| formula | symmetry | method | remark | result |
|---|---|---|---|---|
| NiNbVO6 | P1 | r2SCAN | another spin order may be lower | total spin moment 2.00 μB per formula unit |
| rhombohedral C₄Hf₃Ta | R3̄m | r2SCAN | - | total spin moment per formula unit 0.00 μB |
| rhombohedral In₂ScSe₂ | R3̄m | r2SCAN+rVV10 | - | total magnetic moment 0.00 μB/formula unit |
| monoclinic CdFe₂Mo₂O₁₀ | P2₁/c | r2SCAN+U | - | magnetic moment 0.00 μB per formula unit |
| rhombohedral O₁₂Tl₆W | R3̄ | r2SCAN | - | total magnetic moment 0.00 μB per formula unit |
| tetragonal tungsten bronze K₃O₁₅W₅ | - | r2SCAN | the magnetic order is undecided | net magnetic moment 0.37 μB per formula unit |
| monoclinic Co₂Cu₃N₃Sr₂ | Pc | r2SCAN | - | total spin moment 0.09 μB per formula unit |
| triclinic I₂P₄S₆ | P1 | r2SCAN+D4 | - | magnetic moment 0.00 μB per formula unit |